DFT results

Calculations on a PrH2(111)/Ge(111) Schottky contact with r2SCAN+rVV10 with HSE06 band edges (remark: this method failed a lab check: a barrier's change between two metals on one substrate; 4f levels left out) yield an electron barrier of 0.529 eV and a hole barrier of 0.142 eV.
Calculations on Pt3Pb in contact with SiGe(110) with r2SCAN with HSE06 band edges (remark: this method failed its lab check) yield an electron barrier of 0.92 eV and a hole barrier of 0.11 eV.
Calculations on I4/mmm VNi3(001) on Ibam SiS2(010) with r2SCAN+rVV10 with HSE06 band edges (remark: this method failed a lab check: a barrier's change between two metals on one substrate) yield an electron barrier of 2.17 eV and a hole barrier of 1.70 eV.
With r2SCAN with HSE06 band edges, we obtain for Zr on CdSe(10-10) (remark: this method failed a lab check: a barrier's change between two contacts on one III–V crystal; this method failed a lab check: a barrier's change between two nitrides or other such compounds on Si or Ge) an electron barrier of -0.351 eV and a hole barrier of 1.77 eV.
Calculations on WC in contact with GaP(110) with r2SCAN with HSE06 band edges (remark: this method failed a lab check: a barrier's change between two contacts on one III–V crystal; this method failed a lab check: a barrier's change between two nitrides or other such compounds on Si or Ge) yield an electron barrier of 0.81 eV and a hole barrier of 1.42 eV.
Calculations on a Sn(100)/BaSiN2(010) Schottky contact with r2SCAN+rVV10 with HSE06 band edges (remark: this method failed a lab check: a barrier's change between two metals on one substrate) yield an electron barrier of 3.67 eV and a hole barrier of 0.47 eV.
With r2SCAN+rVV10 with HSE06 band edges, we obtain for a CuAl2(110)/WSe2(0001) Schottky contact (remark: this method failed a lab check: a barrier's change between two metals on one substrate) an electron barrier of 0.67 eV and a hole barrier of 0.74 eV.
Calculations on the Ta(111)–1L Sb2Te3 interface with r2SCAN+rVV10 with HSE06 band edges (remark: the sheet didn't stay whole; this method failed a lab check: a barrier's change between two contacts, against spectra) yield an electron barrier of 0.169 eV and a hole barrier of 0.565 eV.
Calculations on a WN(10-10)/FeAs2(101) Schottky contact with r2SCAN+rVV10 with HSE06 band edges (remark: this method failed a lab check: a barrier's change between two metals on one substrate) yield an electron barrier of 0.46 eV and a hole barrier of 0.87 eV.
With r2SCAN+rVV10 with HSE06 band edges, we obtain for Ag(111) on Sr-ended SrZrO3(010) (orthorhombic perovskite structure) an electron barrier of 2.62 eV.
Calculations on ZrNi in contact with 6H-SiC(0001) with r2SCAN with HSE06 band edges (remark: this method failed its lab check) yield an electron barrier of 0.78 eV and a hole barrier of 2.13 eV.
With r2SCAN with HSE06 band edges, we obtain for HfSi2 in contact with SiGe(110) an electron barrier of 0.59 eV and a hole barrier of 0.45 eV.
Calculations on a Cu6Sn5(001)/P(010) Schottky contact with r2SCAN+rVV10 with HSE06 band edges (remark: this method failed a lab check: a barrier's change between two metals on one substrate) yield an electron barrier of 0.27 eV and a hole barrier of 0.12 eV.
Calculations on a Pd13Te3(100)/Sr2ZnN2(001) Schottky contact with r2SCAN+rVV10 with HSE06 band edges (remark: this method failed a lab check: a barrier's change between two metals on one substrate) yield an electron barrier of 1.09 eV and a hole barrier of 0.53 eV.
With r2SCAN+rVV10 with HSE06 band edges, we obtain for a Pt2Si(112)/Sb2S3(100) Schottky contact (remark: this method failed a lab check: a barrier's change between two metals on one substrate) an electron barrier of 0.65 eV and a hole barrier of 1.14 eV.
With r2SCAN with HSE06 band edges, we obtain for ZrCu5 in contact with 6H-SiC(000-1) (remark: this method failed its lab check) an electron barrier of 1.67 eV and a hole barrier of 1.24 eV.
Calculations on La in place of Co at the interface of CoSi2(001) on Si(001), sevenfold (1.69×10¹⁴ per cm²) with r2SCAN meta-GGA (remark: another sort of site lies lower; an idealized interface; this method failed its lab check) yield an electron barrier of 0.07 eV and a hole barrier of 0.70 eV.
With r2SCAN+rVV10 with HSE06 band edges, we obtain for a CoGa(110)/AlGa3N4(010) [wurtzite (11-20)] Schottky contact (remark: this method failed a lab check: a barrier's change between two metals on one substrate) an electron barrier of 1.64 eV and a hole barrier of 2.09 eV.
Calculations on PtBi in contact with GaN(0001) with r2SCAN with HSE06 band edges (remark: this method failed its lab check) yield an electron barrier of 0.74 eV and a hole barrier of 2.41 eV.
With r2SCAN+rVV10 with HSE06 band edges, we obtain for Pm-3m RuAl(111) on P-3m1 Ge2As2Te5(0001) (remark: this method failed a lab check: a barrier's change between two metals on one substrate) an electron barrier of 0.13 eV and a hole barrier of 0.33 eV.
With r2SCAN with HSE06 band edges, we obtain for Ca in contact with Ge(111) an electron barrier of 0.63 eV and a hole barrier of 0.02 eV.
Calculations on PdGa5 in contact with SiGe(110) with r2SCAN with HSE06 band edges (remark: this method failed its lab check) yield an electron barrier of 0.89 eV and a hole barrier of 0.15 eV.
With r2SCAN+rVV10 with HSE06 band edges, we obtain for a monoclinic MoO2(010)/SrTiO3(100) Schottky contact (remark: this method failed a lab check: a barrier's change between two metals on one substrate) an electron barrier of 0.37 eV and a hole barrier of 2.96 eV.
With r2SCAN with HSE06 band edges, we obtain for Mo2B in contact with InAlAs2(001) (remark: this method failed its lab check) an electron barrier of 0.67 eV and a hole barrier of 0.69 eV.